DFT results

trigonal AuInTe2 [P3m1, trigonal]
functional: PET-OMat-S (machine-learned potential)
unit cell volume (Z = 1): 139.4 Å³

cubic Hg4Te3Se [P-43m, cubic]
functional: DFT (LDA)
unit cell volume: 258.5 Å³
number of formula units Z: 1

tetragonal Ta4NiAl [I422, tetragonal]
functional: DFT (LDA)
unit cell volume: 188.1 Å³
number of formula units Z: 2

B2 ScAl
functional: DFT (PBEsol)
unit cell volume: 37.47 Å³
number of formula units Z: 1

tetragonal Mo7Au [P4/mmm, tetragonal]
functional: DFT (PBEsol)
unit cell volume: 124.5 Å³
number of atoms in the cell: 8
volume per atom: 15.57 Å³

Mn3ReO6 [P21/c]
functional: r2SCAN+rVV10
unit cell volume (Z = 2): 207.8 Å³
volume per atom: 10.39 Å³

tetragonal indium(III) telluride [I41md, tetragonal]
functional: MS-B86bl
unit cell volume: 886.5 Å³
number of atoms in the cell: 20

VSClBr [Imm2]
functional: PBE+D3(BJ)
unit cell volume (Z = 2): 179.5 Å³